orthorhombic CoMg14SrO16 [Pmmm]
functional: r2SCAN+U
density of states effective mass for electrons: 17 m0
conduction-band effective DOS at 300 K: 1.8e+21 cm⁻³
CB1–CB2 separation within the CBM spin channel: 0.41 eV
m_h: 6.4 m0
hole DOS effective mass: 12 m0
VB effective density of states at 300 K: 1e+21 cm⁻³